{"compound": "Na3MoO3F3", "space_group": "R3", "method": "r2SCAN meta-GGA", "εs": 6.0}
{"compound": "Cs2Pd3Se4", "space_group": "Fmmm", "method": "r2SCAN and r2SCAN+rVV10", "εs": 9.2, "experimental value": "Cs2Pd3Se4 (monoclinic, Cs2Pd3S4 type, C2/m): static permittivity 8 (approximate value)"}
{"compound": "AgCd2AlO4", "space_group": "I-42m", "method": "r2SCAN meta-GGA", "εs": 12.8}
{"compound": "Ag2AlBS4", "space_group": "I-4", "system": "-0.75% biaxial strain in the (001) plane", "method": "r2SCAN meta-GGA", "εs": 8.4}
{"compound": "Bi3(TeO6)(BO3)", "space_group": "P63", "method": "r2SCAN meta-GGA", "εs": 26.6}
{"compound": "ordered Na0.5Li0.5O", "space_group": "P63/mmc", "method": "r2SCAN meta-GGA", "εs": 5.8}
{"compound": "Ag4HfTe4", "space_group": "I-42m", "method": "r2SCAN and r2SCAN+rVV10", "εs": 8.9}
{"compound": "alpha-nickel(II) molybdate", "method": "PBEsol+U", "εs": 10.2}